First-principles data

We ran optB88-vdW on GeBi$_{2}$Te$_{4}$ (I$\bar{4}$m2) and found that its volume of the conventional unit cell (14 atoms) is 489.3 Å³ and its volume per atom is 34.95 Å³.

We ran PBE on Zr3Ag (Pm-3m) and found that its volume of the conventional unit cell (4 atoms) is 85.71 Å³.

We ran r2SCAN on SrRh2O4 (P21/m) and found that its volume of the conventional unit cell (14 atoms) is 187.2 Å³.

We ran r²SCAN+rVV10 on InOF (indium oxyfluoride) (P2$_{1}$/m) and found that its volume of the conventional unit cell is 74.94 Å³ and its number of atoms in the cell is 6.

We ran r2SCAN on Sr$_{2}$Mg$_{3}$O$_{5}$ (Pmmn) and found that its volume of the conventional unit cell (Z = 2) is 254.0 Å³.

We ran PBEsol on Al6P3SbAs2 (Cm) and found that its volume of the conventional unit cell (Z = 2) is 540.5 Å³.

When LaScO$_{3}$ (lanthanum scandate) (R$\bar{3}$) is calculated with SevenNet-0 (machine-learned potential), the volume of the conventional unit cell (hexagonal axes, Z = 6) is 441.5 Å³.

When Tl3AsSe3 (R3m) is calculated with optB88-vdW, the volume of the conventional unit cell (hexagonal axes, 21 atoms) is 628.9 Å³.

When Li$_{6}$AsP (Amm2) is calculated with r2SCAN, the volume of the conventional unit cell is 242.7 Å³ and the number of formula units Z is 2.

When Fe$_{3}$Co$_{2}$Pt (P4/mmm) is calculated with MACE-MPA-0 (machine-learned potential), the volume of the conventional unit cell is 150.5 Å³ and the number of atoms in the cell is 12.

When C$_{8}$H$_{4}$Cl$_{2}$S$_{8}$ (C2/m) is calculated with r²SCAN+rVV10, the volume of the conventional unit cell is 1352 Å³, the number of atoms in the cell is 88 and the volume per atom is 15.36 Å³.

When Ta$_{4}$Ru (I4/m) is calculated with PBEsol, the volume of the conventional unit cell is 167.0 Å³ and the number of formula units Z is 2.

When In2GaAl2Sb5 (R3m) is calculated with HISS, the volume of the conventional unit cell (hexagonal axes) is 928.7 Å³ and the number of formula units Z is 3.

When TiSiN$_{2}$O (Cc) is calculated with MACE-MPA-0 (machine-learned potential), the volume of the conventional unit cell is 287.4 Å³ and the number of formula units Z is 4.

When CoTi2Al (R3m) is calculated with EAM (force field) (remark: doubtful: it relaxed to a cell whose proportions differ from the given one's by over 8%), the volume of the conventional unit cell (hexagonal axes) is 190.7 Å³ and the number of formula units Z is 3.

We ran r²SCAN+U on ScCrNbO6 (P-31c) and found that its volume of the conventional unit cell is 199.4 Å³ and its number of formula units Z is 2.

We ran r²SCAN+rVV10 on SrSn4Te5 (I4/m) and found that its volume of the conventional unit cell (20 atoms) is 660.4 Å³.

When AlN (aluminum nitride) (F$\bar{4}$3m) is calculated with MACE-MPA-0+D3(BJ) (machine-learned potential), the volume of the conventional unit cell (Z = 4) is 84.01 Å³.

We ran SevenNet-0 (machine-learned potential) on Y$_{2}$LuScO$_{6}$ (P3m1) and found that its volume of the conventional unit cell (Z = 1) is 129.4 Å³.

We ran PBEsol on U$_{3}$Si$_{2}$Ge$_{2}$ (I4/mmm) and found that its volume of the conventional unit cell is 263.0 Å³ and its number of formula units Z is 2.

We ran optB88-vdW on SnSc2Te4 (F222) and found that its volume of the conventional unit cell is 889.2 Å³ and its number of formula units Z is 4.

We ran r2SCAN on Zr$_{2}$HfO$_{6}$ (P$\bar{3}$m1) and found that its volume of the conventional unit cell is 98.26 Å³ and its number of atoms in the cell is 9.

We ran r2SCAN on La$_{2}$Ir$_{2}$Cd (C2/c) and found that its volume of the conventional unit cell (Z = 4) is 474.4 Å³.

When Ta$_{3}$GeSi$_{5}$ (C2) is calculated with PET-OMat-S (machine-learned potential), the volume of the conventional unit cell (18 atoms) is 269.8 Å³.